Simulation summary

According to optPBE-vdW, ZrTiPd in #129 has a volume of the unit cell of 109.7 Å³, a number of formula units Z of 2 and a volume per atom of 18.28 Å³.
At the r2SCAN meta-GGA level, Sr2Fe2OSe2F2 in #139 shows a volume of the unit cell (18 atoms) of 310.6 Å³.
According to r2SCAN+rVV10, SnCoGe in #216 has a volume of the unit cell (Z = 4) of 202.4 Å³ and a volume per atom of 16.86 Å³.
According to r2SCAN meta-GGA, YCu3P2 in #12 has a volume of the unit cell (24 atoms) of 374.6 Å³.
According to r2SCAN meta-GGA, CsRb3Tl2Ag2Te4 in #6 has a volume of the unit cell of 468.9 Å³ and a number of formula units Z of 1.
According to MACE-MPA-0 (machine-learned potential), rock-salt NaCl has a volume of the unit cell of 186.5 Å³ and a number of formula units Z of 4.
According to r2SCAN+rVV10, C22H26Br2N2O2 in #2 has a volume of the unit cell of 502.2 Å³ and a number of atoms in the cell of 54.
At the r2SCAN+rVV10 level, CsHgInF6 in #47 shows a volume of the unit cell of 187.1 Å³ and a number of formula units Z of 1.
At the DFT (PBE) level, MoC in #194 shows a volume of the unit cell (4 atoms) of 41.93 Å³.
According to SevenNet-l3i5 (machine-learned potential), LiAgBi2O6 in #146 has a volume of the unit cell (hexagonal axes) of 424.3 Å³ and a number of atoms in the cell of 30.
At the DFT (PBE) level, zinc-blende Si0.5Ge0.5 shows a volume of the unit cell of 176.5 Å³ and a number of atoms in the cell of 8.
According to r2SCAN meta-GGA, VPtGe in #11 has a volume of the unit cell of 88.68 Å³ and a number of atoms in the cell of 6.